Q: What does PBEsol give for CsCuS2 (Cmcm)?
A: The conventional cell volume is 542.9 Å³, the number of atoms in the cell is 16 and the volume per atom is 33.93 Å³.